Simulation summary

At the r²SCAN level, monoclinic Zr₂Cr₄Fe₃C₃ (C2/c) shows a principal EFG component Vzz at the Zr site of 4.16 ×10²¹ V/m², an EFG asymmetry (Zr) of 0.47, an unsigned quadrupole coupling constant (QCC) of Zr of 17.7 MHz and a highest Zr NQR frequency of 5.10 MHz. According to LAK, orthorhombic TaW₃ (Immm) (+1.5% biaxial strain in the (100) plane) has a mean density of states in a window of roughly ±0.2 eV centred on EF of 0.363 states/eV per atom and an average Fermi velocity of 7.226 10⁵ m/s. According to r2SCAN+rVV10, monoclinic GeSbP (Pm) has a vibrational Helmholtz energy A_vib at 50 K of 34 meV atom⁻¹, a vibrational Helmholtz energy A_vib at 100 K of 29 meV atom⁻¹, a vibrational Helmholtz energy A_vib at 200 K of 9 meV atom⁻¹, a vibrational Helmholtz energy A_vib at 298 K of -21 meV atom⁻¹, a vibrational Helmholtz energy A_vib at 600 K of -156 meV atom⁻¹ and a vibrational Helmholtz energy A_vib at 1000 K of -394 meV atom⁻¹. According to r2SCAN+rVV10, tetragonal Tl₂RuCl₆ (I4/mmm) has an E_hull of 0.0 meV atom⁻¹, an atomization energy per atom of 3.21 eV per atom, a D_calc of 5.31 g cm⁻³ and a ΔHf (incl. SOC) of -1.026 eV per atom.